Simulation summary

[HSE] YSn2N3 (space group P-3m1): incompressibility = 156 GPa